r2SCAN with HSE06 band edges gives the N_O defect in Sr2CuGaO3S [P4/nmm] (4f position, fractional coordinates 0.75, 0.25, 0.29) (remark: further charges may be stable) a unpaired electrons (charge 0) of 1 and a unpaired electrons (charge -1) of 0.00.

r2SCAN+rVV10 with HSE06 band edges gives the Ti_Si defect in orthorhombic silicon disulfide [Ibam] (in the growth limit that most favours this defect) a formation energy with Fermi level in mid gap of 0.89 eV.

DFT (r2SCAN) gives Nb3VB7 [Cmcm] a nearest neighbours (B–B) of 1.70 Å, a nearest neighbours (V–B) of 2.18 Å and a nearest neighbours (Nb–B) of 2.38 Å.

DFT (r2SCAN) gives Sr2Ru2Rh3B4 [Fmmm] a plasma frequency of 3.18 eV, a rms Fermi velocity of 3.60 ×10⁵ m/s, a resistivity times mean free path of 19.1 ×10⁻¹⁶ Ω m², a lowest plasma frequency of 2.68 eV, a highest plasma frequency of 3.62 eV and a resistivity times mean free path along best axis of 16.4 ×10⁻¹⁶ Ω m².

r2SCAN and r2SCAN+rVV10 gives fibrous red phosphorus [P-1] a static permittivity of 8.1. Measurements on P (phase not stated) find a static permittivity of 4.1.

DFT (r2SCAN) gives LaZn3As3 [Pnma] a highest phonon frequency of 243 cm-1, a highest longitudinal phonon frequency at gamma of 243 cm-1, a mean phonon frequency of 137 cm-1, a Debye temperature of the mean phonon frequency of 263 K, a widest phonon gap of 0 cm-1 and a zero point energy of 25.5 meV/atom.

DFT (r2SCAN) gives Ag2CuHF6 [Pmn21] an effective density of valence states at 300 K of 5e+20 per cm³, a distance to the next valence band of its spin of 0.00 eV and a distance to the valence top of the other spin of 0.18 eV.

DFT (r2SCAN) predicts that Cu4O(PO4)2 [P-1] has a hole mass (at 14° from [101]) of 6.9 m_e, a hole mass (at 13° from [1−1−1]) of 14 m_e and a hole mass (at 21° from b) of 24 m_e.

r2SCAN+rVV10 predicts that c-boron arsenide (331) (remark: may be polar) has a surface energy of 2.11 J/m².

DFT (r2SCAN) predicts that Ti2Pt2Cu2InAl [P-4m2] has a quadrupole coupling size (In) of 40.0 MHz, a highest NQR line (In) of 6.66 MHz, a field gradient Vzz (Al) of 0.46 ×10²¹ V/m², a field gradient's asymmetry (Al) of 0.00, a quadrupole coupling size (Al) of 1.64 MHz and a highest NQR line (Al) of 0.493 MHz.

DFT (r2SCAN) gives VNiPt4 [Cmmm] a states at the Fermi level per eV per atom of its element (V 3d) of 1.14, a states at the Fermi level per eV per atom of its element (Ni 3d) of 1.50 and a states at the Fermi level per eV per atom of its element (Pt 5d) of 0.58.

DFT (r2SCAN) gives Y3Au2Zn9 [Immm] a resistivity times mean free path along worst axis of 25.9 ×10⁻¹⁶ Ω m².